compound & space group & case & functional & result \\
\hline
SnSiGeO6 & P1 & - & SevenNet-0 (machine-learned potential) & Hill shear modulus 20.02 GPa; VRH Young's modulus 48.77 GPa; highest phonon frequency at q = 0 for the cell used in the calculation 962.2 1/cm; excess enthalpy over a mechanical mixture of C2 SnSi$_{2}$O$_{6}$ and C2 SnGe$_{2}$O$_{6}$ 5.084 meV per atom; Poisson's ratio (Hill) 0.218; speed of sound (longitudinal, polycrystalline) 3.816 km/s \\
Na2HgO2 & I4/mmm & at 2.5 GPa & HSE06@PBE & computed E$_{g}$ (direct) 3.082 eV \\
Na2Zn(N3)4 & C2/m & - & HSE06, on the structure from r²SCAN, of the electrons alone, at long wavelengths & birefringence Δn calculated with HSE06 0.532; n (HSE06) 1.587 \\
BaMnSn & P4/nmm, tetragonal & - & r²SCAN+rVV10 & computed band-gap energy 0.0 eV \\